Simulation summary

crystal & space group & case & method & remark & result \\
\hline
glassy Te$_{0.63}$Ge$_{0.3}$Ga$_{0.07}$ & - & - & r2SCAN+rVV10 & a learned potential made the glass & mass density 5.405 g/cm^3; Young's modulus E 24.026 GPa; average CN 2.830; average distance between bonded atoms 2.676 Å; formation energy per atom -0.009 eV per atom \\
Ba$_3$Fe$_2$TiO$_9$ & P6$_3$mc, hexagonal & - & r2SCAN+U & - & mean atoms-in-molecules (AIM) basin volume for Ba 21.2 Å3; mean atoms-in-molecules (AIM) basin volume for Fe 7.0 Å3; mean atoms-in-molecules (AIM) basin volume for Ti 6.8 Å3; mean atoms-in-molecules (AIM) basin volume for O 12.4 Å3 \\
Lu$_3$CuO$_6$ & P$\bar{1}$, triclinic & - & r²SCAN & - & lattice vibrational free energy at 50 K 61 meV per atom; lattice vibrational free energy at 100 K 59 meV per atom; lattice vibrational free energy at 200 K 49 meV per atom; lattice vibrational free energy at 298 K 30 meV per atom; lattice vibrational free energy at 600 K -63 meV per atom; lattice vibrational free energy at 1000 K -242 meV per atom \\
LaNiGeH & P4/nmm, tetragonal & (103) surface plane, no spin & r²SCAN & - & specific surface energy 1.1 J m-2 \\